r2SCAN run on AgSeF6 in P312, No. 149 finished: visible transmittance T_vis at a film thickness of 10 nm = 95 %, width of the hyperbolic frequency range = 0.02 eV, average imaginary part of the interband relative permittivity (800–2500 nm) = 2.6
r²SCAN+rVV10 run on MgY4Te5 in I4/m, No. 87 finished: visible transmittance T_vis at a film thickness of 10 nm = 77 %, width of the hyperbolic frequency range = 0.00 eV, average imaginary part of the interband relative permittivity (800–2500 nm) = 17
r²SCAN+rVV10 run on CuSBr in P-3m1, No. 164 finished: visible transmittance T_vis at a film thickness of 10 nm = 88 %, width of the hyperbolic frequency range = 0.00 eV, average imaginary part of the interband relative permittivity (800–2500 nm) = 28
r2SCAN run on In3GeO6 in Cmc2_1, No. 36 finished: visible transmittance T_vis at a film thickness of 10 nm = 96 %, width of the hyperbolic frequency range = 0.00 eV, average imaginary part of the interband relative permittivity (800–2500 nm) = 1.9
r2SCAN run on ZnAg2Sr in Cmcm, No. 63 finished: visible transmittance T_vis at a film thickness of 10 nm = 37 %, width of the hyperbolic frequency range = 0.00 eV, average imaginary part of the interband relative permittivity (800–2500 nm) = 43
r2SCAN run on In5S7 in C2/m, No. 12 finished: visible transmittance T_vis at a film thickness of 10 nm = 58 %, width of the hyperbolic frequency range = 0.83 eV, average imaginary part of the interband relative permittivity (800–2500 nm) = 2.3
r2SCAN run on ZnAgCa2 in P2_1/m, No. 11 finished: visible transmittance T_vis at a film thickness of 10 nm = 46 %, width of the hyperbolic frequency range = 0.00 eV, average imaginary part of the interband relative permittivity (800–2500 nm) = 30
r²SCAN+rVV10 run on Ga2K3As2 in Immm, No. 71 finished: visible transmittance T_vis at a film thickness of 10 nm = 56 %, width of the hyperbolic frequency range = 0.47 eV, average imaginary part of the interband relative permittivity (800–2500 nm) = 1.3